DFT results

With r²SCAN, we obtain for Ca1 Rh6 Si4 (P-6m2, hexagonal) a Wulff shape elongation of 1, a flatness of the equilibrium crystal habit of 1.076, a percentage of total facet area from the dominant form in the equilibrium morphology of 44 %, a weighted surface energy of the Wulff shape of 1.96 J m-2, a formation energy at a particle size of 5 nm of -0.740 eV per atom and a sphericity of the Wulff shape of 0.96.

With r2SCAN+rVV10, we obtain for Bi2 Co1 Ho5 (Pnma, orthorhombic) a Wulff shape elongation of 1.04, a flatness of the equilibrium crystal habit of 1.11, a percentage of total facet area from the dominant form in the equilibrium morphology of 18 %, a weighted surface energy of the Wulff shape of 1.10 J m-2, a formation energy at a particle size of 5 nm of -0.423 eV per atom and a sphericity of the Wulff shape of 0.95.